crystalline Ta3Ru on amorphous ZrO2 with 4.5 O/nm² between them was studied in DFT-r2SCAN (remark: a learned potential made the glass; this method failed its lab check), where its effective work function equals 3.914 eV.
Within DFT-r2SCAN, Ca3Cu3Zn (space group C2/m) is found to have a states at the Fermi level per eV per atom of its element (Ca 3d) of 0.48, a states at the Fermi level per eV per atom of its element (Cu 3d) of 0.058 and a states at the Fermi level per eV per atom of its element (Zn 3d) of 0.006.
Within DFT-r2SCAN, Zn on Ga's site next to a vacancy of In in InGaZnO4 (space group P2/m) (an ordered alloy) (remark: the host may rearrange around Zn_Ga–v_In(-1); Zn_Ga–v_In can rearrange into a lower defect; the host may rearrange around v_In(0)) is found to have a binding energy (positive if they attract) (Zn_Ga(-1) + v_In(0) → Zn_Ga–v_In(-1)) of 0.30 eV.
ZnCa3O4 (space group Cmmm, orthorhombic) was studied in MACE-MPA-0 (machine-learned potential), where its shear modulus (Hill average) equals 48.34 GPa, its Young's modulus (Hill average) equals 126.6 GPa, its Poisson's ratio (Hill average) equals 0.309, its longitudinal speed of sound in a polycrystal equals 6.660 km/s, its transverse speed of sound in a polycrystal equals 3.501 km/s and its elastic Debye temperature equals 494.0 K.
KNdGeS4 (space group P21) (at 300 K) was studied in r2SCAN+rVV10, where its frequency below which heat is carried (50%) equals 32 cm-1 and its frequency below which heat is carried (90%) equals 122 cm-1.
monolayer HfSe2 on Ag(100) was studied in r2SCAN+rVV10, where its unrelaxed work of separation equals 0.750 J/m², its spacing equals 2.592 Å and its work function of the contact equals 4.326 eV.
Within DFT-HSE06, AlRuNbMg (space group F-43m, cubic) (remark: doubtful: it includes the strain energy of another functional's geometry) is found to have a formation energy of -0.44 eV/atom.
Within r2SCAN+rVV10, hexagonal Sc5Ge3(0001) on rhombohedral Ba2NF(0001) is found to have a shortest distance across of 2.03 Å and an interface dipole of 1.85 eV.
Within DFT-r2SCAN, fcc lanthanum is found to have a shear modulus of 10.8 GPa, a Young's modulus of 28.0 GPa, a Poisson ratio of 0.30, a density of 6.25 g/cm³, a hydrostatic bulk modulus of 22.8 GPa and a universal anisotropy index of 0.76. Experimentally, it has a Poisson's ratio of 0.28 (fcc, polycrystal, derived from measured elastic moduli), a density of 6.17 g/cm³ (β (cubic)) and a bulk modulus of 24.8 GPa (fcc). Experimentally, La (P63/mmc) has a shear modulus of 15 GPa (298 K) and a Young's modulus of 37.7 GPa.
Mobile electrons in Sn2PdFeNb2 (space group I-42d, tetragonal) was studied in r2SCAN+SOC (remark: The undoped crystal's own electrons and holes change the coefficient by 10 μV/K or more up to 10¹⁸ per cm³ at 600 K and up to 10¹⁹ at 900 K, and the second set's often at heavier doping and lower temperature too. Those values hang on the gap, and on giving electrons and holes the same relaxation time. HSE06 gives these bands a gap of 0.81 eV), where its Seebeck coefficient at 300 K (doping 1e+18 per cm³) equals -571 μV/K, its Seebeck coefficient at 300 K (doping 1e+19 per cm³) equals -375 μV/K, its Seebeck coefficient at 300 K (doping 1e+20 per cm³) equals -192 μV/K and its Seebeck coefficient at 300 K (doping 1e+21 per cm³) equals -67 μV/K.
Fe2ZrGe2 (space group I4/mmm) was studied in DFT-PBEsol, where its spin polarisation near the Fermi level equals -52.46 %.
Within DFT-r2SCAN, Ti3Zr2Hf2 (space group C2/m, monoclinic) is found to have an electrons per atom (filled shells, Hf 5d) of 3.1, a band centre from the Fermi level (filled shells, Hf 5d) of -1.57 eV, an electrons per atom (filled shells, Zr 4d) of 3.3, a band centre from the Fermi level (filled shells, Zr 4d) of -1.47 eV, an electrons per atom (filled shells, Ti 3d) of 2.8 and a band centre from the Fermi level (filled shells, Ti 3d) of -1.15 eV.
TiSi2O6 (space group C2/c, monoclinic) was studied in DFT-r2SCAN, where its calculated least direct gap slope with log volume equals -1.95 eV and its hydrostatic bulk modulus equals 114 GPa.
hexagonal barium vanadium sulfide (space group P63/mmc, hexagonal) was studied in DFT-HSE06, where its calculated band gap equals 0.00 eV.
Rh3PdPt12 (space group P4/mmm) was studied in DFT-r2SCAN, where its volume equals 15.0 Å³/atom.
Within rev-vdW-DF2, AgPdY2 (space group P4/mmm, tetragonal) is found to have a lowest optical phonon at the zone centre (negative if imaginary) of 82.78 cm⁻¹.